Computed values

formula, symmetry, case, method, formation energy [eV]
Cu2CdIn2Se5, Cm, "neutral Se vacancy, Se-rich", r2SCAN+rVV10, 2.30